| crystal | symmetry | method | result | experiment |
|---|---|---|---|---|
| Ir2Ca2O7 | Fd-3m | r²SCAN | G 89 GPa | - |
| Sc3As2Te | I4/mmm | r²SCAN | G 55.0 GPa; Young's modulus (Y) 135 GPa; Poisson ratio (ν) 0.23; density ρ 5.15 g/cm^3; bulk modulus B 82.5 GPa; universal anisotropic index 0.55 | - |
| ordered Hf1.5Zr0.5N | P-3m1 | r²SCAN | G 100 GPa; Young's modulus (Y) 254 GPa; Poisson ratio (ν) 0.26; density ρ 11.5 g/cm^3; bulk modulus B 179 GPa; universal anisotropic index 1.2 | - |
| Pt5PdFe4 | P4/mmm | r²SCAN | G 83.3 GPa; Young's modulus (Y) 222 GPa; Poisson ratio (ν) 0.33; density ρ 15.3 g/cm^3; bulk modulus B 218 GPa; universal anisotropic index 0.78 | - |
| TaHfSi | I4/mmm | r²SCAN | G 74.1 GPa; Young's modulus (Y) 195 GPa; Poisson ratio (ν) 0.31; density ρ 12.1 g/cm^3; bulk modulus B 173 GPa; universal anisotropic index 5.3 | - |
| V7O9 | R3c | r2SCAN+U | G 80 GPa; Young's modulus (Y) 208 GPa | - |
| GaRhNi2 | P4/mmm | r²SCAN | G 68.0 GPa; Young's modulus (Y) 184 GPa; Poisson ratio (ν) 0.35; density ρ 9.92 g/cm^3; bulk modulus B 202 GPa; universal anisotropic index 4.6 | - |
| Bi2PtMg6 | P-62m | r²SCAN | G 11.7 GPa; Young's modulus (Y) 32.5 GPa; Poisson ratio (ν) 0.39; density ρ 6.10 g/cm^3; bulk modulus B 49.7 GPa; universal anisotropic index 3.0 | - |
| SnMg3Sc4 | R-3m | r²SCAN | G 30.5 GPa; Young's modulus (Y) 78.0 GPa; Poisson ratio (ν) 0.28; density ρ 3.41 g/cm^3; bulk modulus B 58.8 GPa; universal anisotropic index 6.0 | - |
| Nb2Ba4O9 | P-3m1 | r²SCAN | G 46.5 GPa; Young's modulus (Y) 118 GPa; Poisson ratio (ν) 0.27; density ρ 5.74 g/cm^3; bulk modulus B 83.6 GPa; universal anisotropic index 0.15 | - |
| C6H8BKN4 | Cmc21 | r2SCAN+rVV10 | G 5.8 GPa; Young's modulus (Y) 15.0 GPa; Poisson ratio (ν) 0.29; density ρ 1.48 g/cm^3; bulk modulus B 11.7 GPa; universal anisotropic index 0.91 | - |
| BaSnS3 | Pnma | r2SCAN+rVV10 | G 29.8 GPa; Young's modulus (Y) 76.0 GPa; Poisson ratio (ν) 0.27; density ρ 4.79 g/cm^3; bulk modulus B 55.6 GPa; universal anisotropic index 0.34 | BaSnS3 (monoclinic): density = 4.14 g/cm³ (experimental) |
| GaNb4C2 | Cmcm | r²SCAN | G 108 GPa; Young's modulus (Y) 279 GPa | - |
| Ga2Ag2La | I4/mmm | r²SCAN | G 33.7 GPa; Young's modulus (Y) 89.1 GPa; Poisson ratio (ν) 0.32; density ρ 7.79 g/cm^3; bulk modulus B 83.0 GPa; universal anisotropic index 0.57 | - |
| RuNi3Ti4 | P4/mmm | r²SCAN | G 50.8 GPa; Young's modulus (Y) 139 GPa; Poisson ratio (ν) 0.37; density ρ 7.11 g/cm^3; bulk modulus B 182 GPa; universal anisotropic index 0.98 | - |
| Al7Hf6 | R-3m | r²SCAN | G 97 GPa; Young's modulus (Y) 232 GPa | - |
| AgZr5Sb3 | P63/mcm | r²SCAN | G 65 GPa; Young's modulus (Y) 166 GPa | - |
| MgCaS2 | R-3m | r2SCAN+rVV10 | G 47 GPa; Young's modulus (Y) 115 GPa | - |
| PtRu5 | P-62m | r²SCAN | G 175 GPa; Young's modulus (Y) 446 GPa; Poisson ratio (ν) 0.27; density ρ 14.1 g/cm^3; bulk modulus B 330 GPa; universal anisotropic index 0.22 | - |
| Al2CuMn | P4/mmm | r²SCAN | G 66 GPa | - |
| TiZr3Zn4N8 | P3m1 | GGA-PBEsol | G 79 GPa; Young's modulus (Y) 209 GPa | - |
| HgLa3 | P63/mmc | GGA-PBEsol | G 12 GPa; Young's modulus (Y) 34 GPa | - |
| LaGe | Cmcm | r²SCAN | G 41.2 GPa; Young's modulus (Y) 102 GPa; Poisson ratio (ν) 0.24; density ρ 6.50 g/cm^3; bulk modulus B 66.4 GPa; universal anisotropic index 0.59 | - |
| Zn2Ca2P3 | C2/m | r²SCAN | G 46.1 GPa; Young's modulus (Y) 113 GPa; Poisson ratio (ν) 0.23; density ρ 3.64 g/cm^3; bulk modulus B 68.2 GPa; universal anisotropic index 0.28 | - |
| CuBi2F12 | P-1 | r2SCAN+rVV10 | G 17.5 GPa; Young's modulus (Y) 43.8 GPa; Poisson ratio (ν) 0.25; density ρ 5.93 g/cm^3; bulk modulus B 28.2 GPa; universal anisotropic index 0.90 | - |
| Mo2NaK3O8 | C2/c | r²SCAN | G 17.4 GPa; Young's modulus (Y) 44.0 GPa; Poisson ratio (ν) 0.26; density ρ 3.22 g/cm^3; bulk modulus B 29.7 GPa; universal anisotropic index 0.79 | - |
| rock-salt scandium monocarbide | - | r²SCAN | G 77 GPa; Young's modulus (Y) 198 GPa | - |
| Ni4Mg4La3 | Immm | r²SCAN | G 17.2 GPa; Young's modulus (Y) 47.1 GPa; Poisson ratio (ν) 0.37; density ρ 5.38 g/cm^3; bulk modulus B 59.2 GPa; universal anisotropic index 1.5 | - |
| HgNa4P2 | R-3m | r2SCAN+rVV10 | G 13.7 GPa; Young's modulus (Y) 35.2 GPa; Poisson ratio (ν) 0.28; density ρ 3.27 g/cm^3; bulk modulus B 26.8 GPa; universal anisotropic index 2.1 | - |
| Y4Ga3Sn | Pmm2 | r²SCAN | G 48.5 GPa; Young's modulus (Y) 119 GPa; Poisson ratio (ν) 0.22; density ρ 5.72 g/cm^3; bulk modulus B 72.0 GPa; universal anisotropic index 0.37 | - |
| Ca2(SO3)2·H2O | Pbcn | r²SCAN | G 25.1 GPa; Young's modulus (Y) 65.7 GPa; Poisson ratio (ν) 0.31; density ρ 2.54 g/cm^3; bulk modulus B 55.0 GPa; universal anisotropic index 0.68 | - |
| Tl3Co(NO2)6 | Fm-3 | r2SCAN+U | G 11.1 GPa; Young's modulus (Y) 29.4 GPa; Poisson ratio (ν) 0.32; density ρ 5.12 g/cm^3; bulk modulus B 27.4 GPa; universal anisotropic index 2.1 | - |